DFT results

Ce3BeCrS7 in P63 / DFT-r2SCAN / effective mass of conduction electrons within the a–b plane 13 m0 / effective mass of electrons along the crystallographic c axis 2.3 m0
CeCm3(PO4)4 in Cm / r2SCAN+U / m_e* along b 27 m0
LiTlPbCl4 in P21/m / r2SCAN+rVV10 / effective mass of electrons at an angle of 4° to the normal of the (100) plane 0.97 m0 / conduction-band effective mass normal to that direction 0.55 m0
LiAuI4 in P21/c / r2SCAN+rVV10 / effective electron mass at 9° to the c direction 0.46 m0 / effective mass of electrons at an angle of 9° to the normal of the (100) plane 0.67 m0 / m_e* along b 3.0 m0
MnC4N6 in P42/mnm / DFT-r2SCAN / effective mass of conduction electrons within the a–b plane 11 m0 / effective mass of electrons along the crystallographic c axis 1.5 m0
Na2TbPuTe4 in P2/m / r2SCAN+rVV10 / m_e* along b 5.2 m0 / electron mass 5° off the a-axis 12 m0 / m_e* (5° from c*) 19 m0
CsCrTe2 in R3m / r2SCAN+rVV10 / effective mass of conduction electrons within the a–b plane 0.95 m0
Mg2CrO4 in C2/c / r2SCAN+U / conduction-band effective mass along a 2.2 m0 / m_e* along b 2.4 m0 / electron effective mass perpendicular to the ab plane 5.2 m0
RbCO2N4 in C2/c / DFT-r2SCAN / electron effective mass along [101] 2.4 m0
CsNaSi2O5 in Pna21 / DFT-r2SCAN / effective mass of electrons along the crystallographic c axis 0.44 m0 / conduction-band effective mass along a 0.46 m0 / m_e* along b 0.48 m0
GaTeCl in Pnnm / r2SCAN+rVV10 / effective mass of electrons along the crystallographic c axis 0.20 m0 / conduction-band effective mass along a 0.86 m0 / m_e* along b 3.7 m0
GeVO4 in I41md / r2SCAN+U / effective mass of conduction electrons within the a–b plane 3.5 m0 / effective mass of electrons along the crystallographic c axis 5.8 m0
Hf2Ni2GaBi in I-42d / DFT-r2SCAN / effective mass of conduction electrons within the a–b plane 0.46 m0 / effective mass of electrons along the crystallographic c axis 1.4 m0
AgCu2SiF8 in P-1 / DFT-r2SCAN / electron effective mass at 15° from [10−1] 14 m0 / effective electron mass along a direction 11° from [010] 30 m0
tetragonal AgInS2 / DFT-r2SCAN / effective mass of conduction electrons within the a–b plane 0.15 m0 / effective mass of electrons along the crystallographic c axis 0.14 m0
La3AsS5Br2 in Cc / r2SCAN+rVV10 / m_e* along b 1.5 m0 / electron effective mass at 18° from [10−1] 2.4 m0 / m_e* (34° from c*) 3.4 m0
Cs5BrF4 in C2/m / r2SCAN+rVV10 / electron effective mass at 7° from [101] 0.40 m0 / m_e* along b 0.44 m0 / electron effective mass at 8° from [10−1] 0.45 m0
Rb3La2NdO6 in C2/m / DFT-r2SCAN / m_e* (3° from c*) 0.63 m0 / conduction-band effective mass normal to that direction 0.70 m0
NaBaScCl6 in P-31c / r2SCAN+rVV10 / effective mass of conduction electrons within the a–b plane 19 m0 / effective mass of electrons along the crystallographic c axis 18 m0
SrSbF7 in P-1 / DFT-r2SCAN / electron effective mass at 8° from [01−1] 0.85 m0 / electron effective mass at 10° from [1−1−1] 0.96 m0 / electron effective mass at 30° from [111] 1.1 m0
FrMgGaF6 in Imma / DFT-r2SCAN / m_e* along b 0.48 m0 / conduction-band effective mass along a 0.49 m0 / effective mass of electrons along the crystallographic c axis 0.50 m0
Ba2Y3Si2O8F5 in Pba2 / DFT-r2SCAN / conduction-band effective mass along a 0.57 m0 / effective mass of electrons along the crystallographic c axis 0.57 m0 / m_e* along b 0.63 m0
CaMgSi2O6 in C2/c / DFT-r2SCAN / m_e* (10° from c*) 0.47 m0 / m_e* along b 0.48 m0 / electron mass 10° off the a-axis 0.52 m0
BaAgPoF in P4/nmm / r2SCAN+rVV10 / effective mass of conduction electrons within the a–b plane 0.20 m0 / effective mass of electrons along the crystallographic c axis 0.33 m0